Simulation summary

HSE06 with spin-orbit coupling gives BaZnO2 [P3121] an Eg,dir − Eg (HSE06+SOC) of 0.02 eV and a HSE06 band gap reduction due to spin-orbit coupling of 0.01 eV.